First-principles data

Q: What does HSE06 give for a Cr substitutional on Hf (CrHf) in Hf3O3N2 (#63) (site 8f at 0 0.14 0.56)?
A: The (+2/+1) CTL above the VBM is 0.43 eV, the (+2/+1) CTL below the CBM is 4.15 eV, the (+1/0) CTL above the VBM is 0.79 eV, the (+1/0) CTL below the CBM is 3.79 eV, the (0/-1) CTL above the VBM is 1.42 eV and the (0/-1) CTL below the CBM is 3.16 eV.

Task: estimate the r²SCAN+rVV10 result for Cs2BeS2 (#14).
Answer: me* along b 0.40 m_e, effective mass of electrons at an angle of 7° to the crystallographic a axis 0.44 m_e and electron effective mass in a direction tilted 7 degrees from the perpendicular to the ab plane 0.53 m_e

Task: estimate the r2SCAN result for recoil-free γ-ray resonance absorption by neptunium-237 in CsHg2Np3Cl12 (#12).
Answer: average isomer shift relative to NpAl2 14 mm/s

Task: estimate the r²SCAN+rVV10 result for Cmcm CaTi2O4(021) on F-43m AlSb(110) (remark: this method failed a lab check: work of separation).
Answer: work of separation 1.64 J/m^2

Q: What does r2SCAN give for La2Pd3CuSb4 (P-4m2)?
A: The resistivity–mean free path product along the worst axis is 30.6 ×10⁻¹⁶ Ω m².

Task: estimate the PET-OMat-S (machine-learned potential) result for KZrCl3 (#194).
Answer: frequency of the lowest Γ-point optical mode (negative values denote imaginary frequencies) -51.85 cm^-1

Task: estimate the r²SCAN+rVV10 result for F-43m TaRuSb(110)/P-4m2 InGaAs2(112) [zincblende (110)], coincidence cell 2.
Answer: work of separation 2.09 J/m^2, minimum interfacial distance 2.48 Å and interface dipole Δ 0.357 eV

Task: estimate the r2SCAN result for Pb2CGe (#160) (remark: without LO-TO splitting).
Answer: maximum zone-center phonon frequency (no LO-TO splitting) 477 cm^-1